Calculated properties

Crystal  Space group  Theory  Calculated energy gap, corrected for any spin-orbit coupling, minus the depth of the self-trapped electron state below the CBM [eV]
Rb2PaTaO6  Fm-3m  derived from HSE06, and from the study of self-trapping (r2SCAN, with the carrier's self-interaction removed), with any spin-orbit correction  2.84